Task: estimate the r2SCAN result for Zr4NS (I41md).
Answer: Re(ε) at 633 nm 3.6 and absorptive part ε_2 of the complex permittivity for 633 nm light 20

Task: estimate the r2SCAN result for ZrNi5P2 (Immm).
Answer: Re(ε) at 633 nm -1.9 and absorptive part ε_2 of the complex permittivity for 633 nm light 18

Task: estimate the r2SCAN result for ThCr2Si2-type SrCo2P2.
Answer: Re(ε) at 633 nm 0.37 and absorptive part ε_2 of the complex permittivity for 633 nm light 9.9

Task: estimate the r2SCAN result for Ca5YZn6 (Cmmm).
Answer: Re(ε) at 633 nm -2.6 and absorptive part ε_2 of the complex permittivity for 633 nm light 9.2

Task: estimate the r2SCAN result for Sc5CoAl4 (P4/mmm).
Answer: Re(ε) at 633 nm 3.2 and absorptive part ε_2 of the complex permittivity for 633 nm light 25

Q: What does r2SCAN give for Sc8P3OS4 (R-3m)?
A: The Re(ε) at 633 nm is 0.84 and the absorptive part ε_2 of the complex permittivity for 633 nm light is 2.9.

Task: estimate the r2SCAN result for SrPd4Si4 (P42/nmc).
Answer: Re(ε) at 633 nm 2.2 and absorptive part ε_2 of the complex permittivity for 633 nm light 21

Q: What does r2SCAN give for Pd2CuP (Pnma)?
A: The Re(ε) at 633 nm is -2.2 and the absorptive part ε_2 of the complex permittivity for 633 nm light is 14.